Compound & Symmetry & Theory & Result \\
\hline
Ti$_3$Rh & Immm, no. 71 & DFT-r2SCAN & worst-axis resistivity scaling figure of merit ρ$_0$ × λ 23.7 ×10⁻¹⁶ Ω m² \\
Ag6TiF12 & R-3 & DFT-r2SCAN & worst-axis resistivity scaling figure of merit ρ$_0$ × λ 224 ×10⁻¹⁶ Ω m²; transport spin polarization -100 % \\
Eu$_2$RhCuIn$_4$ & Amm2, no. 38 & DFT-r2SCAN & worst-axis resistivity scaling figure of merit ρ$_0$ × λ 22.4 ×10⁻¹⁶ Ω m²; transport spin polarization -23 % \\
SrAcCoO4 & Ama2 & r2SCAN+U & worst-axis resistivity scaling figure of merit ρ$_0$ × λ 350 ×10⁻¹⁶ Ω m²; transport spin polarization 100 % \\
Rh$_5$Zn$_6$Ga & Immm, no. 71 & DFT-r2SCAN & worst-axis resistivity scaling figure of merit ρ$_0$ × λ 25.6 ×10⁻¹⁶ Ω m² \\
BaTe6 & P21/m & r2SCAN+rVV10 & worst-axis resistivity scaling figure of merit ρ$_0$ × λ 673 ×10⁻¹⁶ Ω m² \\
Y$_4$In & C2/m, no. 12 & DFT-r2SCAN & worst-axis resistivity scaling figure of merit ρ$_0$ × λ 52.1 ×10⁻¹⁶ Ω m²; transport spin polarization 38 % \\
NbVRh$_2$ & P4/mmm, no. 123 & DFT-r2SCAN & worst-axis resistivity scaling figure of merit ρ$_0$ × λ 10.5 ×10⁻¹⁶ Ω m² \\
Mn$_3$Al & I4/mmm, no. 139 & DFT-r2SCAN & worst-axis resistivity scaling figure of merit ρ$_0$ × λ 16.5 ×10⁻¹⁶ Ω m²; transport spin polarization -72 % \\
Sr$_5$Pb$_3$F & I4/mcm, no. 140 & DFT-r2SCAN & worst-axis resistivity scaling figure of merit ρ$_0$ × λ 116 ×10⁻¹⁶ Ω m²; transport spin polarization -43 % \\
Ca$_2$La$_3$YTe$_6$ & C2/m, no. 12 & r2SCAN+rVV10 & worst-axis resistivity scaling figure of merit ρ$_0$ × λ 27.9 ×10⁻¹⁶ Ω m² \\
Ba3Ag3In8 & Immm & DFT-r2SCAN & worst-axis resistivity scaling figure of merit ρ$_0$ × λ 31.7 ×10⁻¹⁶ Ω m² \\
Ti3Ir2Ga & P4/mmm & DFT-r2SCAN & worst-axis resistivity scaling figure of merit ρ$_0$ × λ 47.4 ×10⁻¹⁶ Ω m² \\
ScCo$_6$Al$_5$ & Cmmm, no. 65 & DFT-r2SCAN & worst-axis resistivity scaling figure of merit ρ$_0$ × λ 34.0 ×10⁻¹⁶ Ω m² \\
Ca$_2$RhN$_2$ & C2/m, no. 12 & DFT-r2SCAN & worst-axis resistivity scaling figure of merit ρ$_0$ × λ 339 ×10⁻¹⁶ Ω m² \\
Mn3Sb(PO4)6 & R3 & r2SCAN+U & worst-axis resistivity scaling figure of merit ρ$_0$ × λ 246 ×10⁻¹⁶ Ω m²; transport spin polarization 99 % \\
titanium sesquisulfide & C2/m, no. 12 & DFT-r2SCAN & worst-axis resistivity scaling figure of merit ρ$_0$ × λ 28.0 ×10⁻¹⁶ Ω m² \\
HfTi3Rh2 & P4mm & DFT-r2SCAN & worst-axis resistivity scaling figure of merit ρ$_0$ × λ 21.6 ×10⁻¹⁶ Ω m² \\
Ca$_2$Ni$_5$Si$_4$ & Fmmm, no. 69 & DFT-r2SCAN & worst-axis resistivity scaling figure of merit ρ$_0$ × λ 18.0 ×10⁻¹⁶ Ω m² \\
Ti$_5$N$_3$H$_2$ & R$\bar{3}$m, no. 166 & DFT-r2SCAN & worst-axis resistivity scaling figure of merit ρ$_0$ × λ 19.5 ×10⁻¹⁶ Ω m² \\
ZrCo$_4$Ga$_3$ & R$\bar{3}$m, no. 166 & DFT-r2SCAN & worst-axis resistivity scaling figure of merit ρ$_0$ × λ 45.5 ×10⁻¹⁶ Ω m² \\
Ni3Au2In2 & R-3m & DFT-r2SCAN & worst-axis resistivity scaling figure of merit ρ$_0$ × λ 9.29 ×10⁻¹⁶ Ω m² \\
TiGaAl$_2$ & I4/mmm, no. 139 & DFT-r2SCAN & worst-axis resistivity scaling figure of merit ρ$_0$ × λ 15.6 ×10⁻¹⁶ Ω m² \\
PdCu$_2$Ag & Cmmm, no. 65 & DFT-r2SCAN & worst-axis resistivity scaling figure of merit ρ$_0$ × λ 11.8 ×10⁻¹⁶ Ω m² \\